DFT results

RuOF3 (C2) by a study of an altermagnet's splitting in HSE06 (with r2SCAN's k-mesh correction) (remark: from a coarse k-mesh) => average altermagnetic splitting ⟨ΔE⟩ from HSE06 0.061 eV
palladium(II) fluoride (Pa-3) by a study of an altermagnet's splitting in HSE06 (with r2SCAN's k-mesh correction) (remark: from a coarse k-mesh) => average altermagnetic splitting ⟨ΔE⟩ from HSE06 0.042 eV
AgCoCrF6 (Pc) by a test of r2SCAN+U's magnetic order (no splitting calculated) => average altermagnetic splitting ⟨ΔE⟩ from HSE06 0.000 eV
MnSeO3 (Pnma) by a study of an altermagnet's splitting in HSE06 (with r2SCAN's k-mesh correction) => average altermagnetic splitting ⟨ΔE⟩ from HSE06 0.007 eV
Rb3FeO3 (C2/m) by a test of r2SCAN's magnetic order (no splitting calculated) => average altermagnetic splitting ⟨ΔE⟩ from HSE06 0.000 eV
pyrite-type nickel diselenide by a test of r2SCAN's magnetic order (no splitting calculated) => average altermagnetic splitting ⟨ΔE⟩ from HSE06 0.000 eV